Calculated properties

| Compound | Symmetry | Theory | net magnetic moment μ [Bohr magnetons per atom] |
|---|---|---|---|
| Cr₃FeO₂₄P₆ | P1, No. 1 | r²SCAN+U | 0.24 |